First-principles data

Task: estimate the PET-MAD-S 1.6 (machine-learned potential) result for Pb5SnS5Se (No. 156).
Answer: cell volume V (Z = 1) 322.8 Å³ and volume per atom 26.90 Å³

Task: estimate the OFR2 result for YNbS4 (No. 13).
Answer: cell volume V (12 atoms) 254.8 Å³

Q: What does optB86b-vdW give for LaTiAu2Ga (I-4m2)?
A: The cell volume V (Z = 2) is 211.3 Å³.

Q: What does r2SCAN+rVV10 give for SnAs2S (No. 31)?
A: The cell volume V (Z = 2) is 193.8 Å³.

Task: estimate the r2SCAN+D3(BJ) result for BaZn2Sb (No. 99).
Answer: cell volume V 113.7 Å³ and number of formula units Z 1

Q: What does SevenNet-l3i5 (machine-learned potential) give for NbMo2SiC4 (No. 156) (remark: doubtful: it relaxed to a cell whose proportions differ from the given one's by over 8%)?
A: The cell volume V is 99.27 Å³, the number of formula units Z is 1 and the volume per atom is 12.41 Å³.

Q: What does DFT (PBEsol) give for Mg4TeS2Se (No. 25)?
A: The cell volume V is 206.4 Å³ and the number of formula units Z is 1.

Q: What does DFT (r2SCAN) give for CaRuSiSe5 (No. 4)?
A: The cell volume V is 378.9 Å³, the number of atoms in the cell is 16 and the volume per atom is 23.68 Å³.

Q: What does OFR2 give for YScV2O8 (No. 82)?
A: The cell volume V is 263.8 Å³, the number of formula units Z is 2 and the volume per atom is 10.99 Å³.

Q: What does SevenNet-0 (machine-learned potential) give for MoB (Pnma)?
A: The cell volume V is 83.64 Å³ and the number of formula units Z is 4.

Q: What does DFT (r2SCAN) give for NiScO2 (C2/m)?
A: The cell volume V (Z = 4) is 201.1 Å³ and the volume per atom is 12.57 Å³.

Q: What does DFT (LDA) give for CdAlPS (R3m)?
A: The cell volume V (hexagonal axes) is 258.9 Å³ and the number of atoms in the cell is 12.

Q: What does DFT (r2SCAN) give for B3PAsSb (No. 44)?
A: The cell volume V is 172.3 Å³, the number of atoms in the cell is 12 and the volume per atom is 14.36 Å³.

Q: What does r2SCAN+rVV10 give for Bi4Ga2Se9 (C2/m)?
A: The cell volume V is 861.9 Å³ and the number of formula units Z is 2.

Q: What does DFT (r2SCAN) give for U3Fe2C5 (I4/mmm)?
A: The cell volume V is 248.8 Å³, the number of atoms in the cell is 20 and the volume per atom is 12.44 Å³.

Q: What does EAM (force field) give for Au2Ag3Cu3 (No. 99)?
A: The cell volume V is 121.5 Å³, the number of atoms in the cell is 8 and the volume per atom is 15.19 Å³.

Q: What does r2SCAN+rVV10 give for Ca2Ge4AsP3 (Pm)?
A: The cell volume V is 208.5 Å³ and the number of formula units Z is 1.

Task: estimate the PET-OMat-S (machine-learned potential) result for MgCd2Hg2Se5 (R3m).
Answer: cell volume V (hexagonal axes) 889.4 Å³ and number of formula units Z 3

Q: What does r2SCAN+rVV10 give for Pd3Bi2S2 (No. 199)?
A: The cell volume V is 580.2 Å³, the number of atoms in the cell is 28 and the volume per atom is 20.72 Å³.

Q: What does r2SCAN+rVV10 give for Si2Se3 (No. 2)?
A: The cell volume V is 1157 Å³ and the number of formula units Z is 8.

Q: What does rev-vdW-DF2 give for ordered Sn0.5Si2.5N4 (No. 216)?
A: The cell volume V is 515.5 Å³ and the number of atoms in the cell is 56.

Q: What does DFT (PBEsol) give for Al7P2As3Sb2 (No. 160)?
A: The cell volume V (hexagonal axes) is 1003 Å³ and the number of formula units Z is 3.

Q: What does DFT (PBE) give for α-yttrium dicarbide?
A: The cell volume V is 83.76 Å³ and the number of formula units Z is 2.

Q: What does DFT (r2SCAN) give for Sc4CSeS2 (No. 139)?
A: The cell volume V is 276.3 Å³ and the number of atoms in the cell is 16.